{"compound": "CaTiSiF2", "space_group": "P3m1", "method": "r2SCAN meta-GGA", "unit cell volume [Å³]": 79.20, "number of formula units Z": 1}
{"compound": "Ag2HgSiOTeSe2", "space_group": "Cm", "method": "HSE06 hybrid DFT", "unit cell volume [Å³]": 408.0, "number of atoms in the cell": 16}
{"compound": "Hf9HgSn2", "space_group": "P6_3/mmc", "method": "r2SCAN meta-GGA", "unit cell volume [Å³]": 513.1, "number of formula units Z": 2, "volume per atom [Å³]": 21.38}
{"compound": "Sn4BN3", "space_group": "Pm-3m", "method": "r2SCAN meta-GGA", "unit cell volume (Z = 1) [Å³]": 111.3, "volume per atom [Å³]": 13.91}
{"compound": "PbSi26C27", "space_group": "F-43m", "method": "r²SCANh", "unit cell volume (Z = 4) [Å³]": 2270}
{"compound": "cubic K2LiAlH6", "method": "r2SCAN meta-GGA", "unit cell volume [Å³]": 470.4, "number of atoms in the cell": 40, "volume per atom [Å³]": 11.76}
{"compound": "CdCu3S2Se2", "space_group": "P3m1", "method": "GGA-PBE", "unit cell volume [Å³]": 170.4, "number of atoms in the cell": 8}
{"compound": "Hf2Zr2V3Fe3W2", "space_group": "R3m", "method": "MACE-MPA-0 (machine-learned potential)", "unit cell volume (hexagonal axes) [Å³]": 1170, "number of atoms in the cell": 72}
{"compound": "K2W3P3", "space_group": "P-6m2", "method": "GGA-PBE", "unit cell volume [Å³]": 383.5, "number of atoms in the cell": 16, "volume per atom [Å³]": 23.97}
{"compound": "HfRuCoGa", "space_group": "F-43m", "method": "GGA-PBEsol", "unit cell volume (Z = 4) [Å³]": 224.2}
{"compound": "Al4As2PSb", "space_group": "Pm", "method": "PET-OMAD-S (machine-learned potential)", "unit cell volume [Å³]": 189.0, "number of formula units Z": 1}
{"compound": "Nb2ZrRe", "space_group": "P2/m", "method": "MACE-MPA-0 (machine-learned potential)", "unit cell volume [Å³]": 72.37, "number of atoms in the cell": 4}
{"compound": "Fe8CoNi3", "space_group": "C2/m", "method": "HSE06 hybrid DFT", "unit cell volume [Å³]": 292.4, "number of formula units Z": 2, "volume per atom [Å³]": 12.18}
{"compound": "Sc2O", "space_group": "I4_1/amd", "method": "MACE-MPA-0 (machine-learned potential)", "unit cell volume [Å³]": 189.8, "number of formula units Z": 4}
{"compound": "Ta3VPd4", "space_group": "I4mm", "method": "r2SCAN meta-GGA", "unit cell volume [Å³]": 254.0, "number of formula units Z": 2}
{"compound": "TaZnBi", "space_group": "I4/mmm", "method": "HISS+SOC", "unit cell volume [Å³]": 246.9, "number of formula units Z": 4, "volume per atom [Å³]": 20.57}
{"compound": "CaSnN2", "space_group": "I-42d", "method": "r2SCAN meta-GGA", "unit cell volume [Å³]": 252.5, "number of formula units Z": 4}
{"compound": "BaPb2As2O8", "space_group": "P1", "method": "GGA-PBE", "unit cell volume [Å³]": 214.3, "number of atoms in the cell": 13}
{"compound": "Ge2Si", "space_group": "Pm", "method": "GFN1-xTB (tight binding)", "unit cell volume [Å³]": 282.3, "number of formula units Z": 4, "volume per atom [Å³]": 23.53}
{"compound": "C3Si5", "space_group": "Pmm2", "method": "GGA-PBEsol", "unit cell volume [Å³]": 101.8, "number of atoms in the cell": 8, "volume per atom [Å³]": 12.72}
{"compound": "CaAuGaAl2", "space_group": "I4mm", "method": "r2SCAN meta-GGA", "unit cell volume [Å³]": 197.3, "number of atoms in the cell": 10}
{"compound": "AlAu2Cu9", "space_group": "P-3m1", "method": "BLYP", "unit cell volume (Z = 1) [Å³]": 169.9}
{"compound": "InGa4As5", "space_group": "I-4m2", "method": "PET-OMat-S (machine-learned potential)", "unit cell volume [Å³]": 498.9, "number of atoms in the cell": 20, "volume per atom [Å³]": 24.95}
{"compound": "CuIn4", "space_group": "C2/m", "method": "PET-OMat-S (machine-learned potential)", "unit cell volume (Z = 2) [Å³]": 237.8}
{"compound": "CrB-type scandium monosilicide", "method": "r2SCAN meta-GGA", "unit cell volume [Å³]": 144.6, "number of atoms in the cell": 8, "volume per atom [Å³]": 18.08}
{"compound": "Li3La8CuNb4O24", "space_group": "P-1", "method": "r2SCAN meta-GGA", "unit cell volume (Z = 1) [Å³]": 521.2}
{"compound": "Sn5PbSe8", "space_group": "C2/m", "method": "rVV10", "unit cell volume (Z = 2) [Å³]": 787.1, "volume per atom [Å³]": 28.11}
{"compound": "MgSnTaS6", "space_group": "P312", "method": "r2SCAN meta-GGA", "unit cell volume [Å³]": 198.6, "number of atoms in the cell": 9}
{"compound": "HfTi4N5", "space_group": "C2/m", "method": "GGA-PBEsol", "unit cell volume [Å³]": 195.4, "number of formula units Z": 2}
{"compound": "VTa4NbC6", "space_group": "P3m1", "method": "optB86b-vdW", "unit cell volume (Z = 1) [Å³]": 129.6}
{"compound": "corundum-type titanium(III) oxide", "space_group": "R-3c", "method": "GGA-PBE", "unit cell volume (hexagonal axes) [Å³]": 317.1, "number of atoms in the cell": 30}
{"compound": "niobium pentoxide", "space_group": "P-1", "method": "r²SCAN+D3(BJ)", "unit cell volume (Z = 1) [Å³]": 91.05}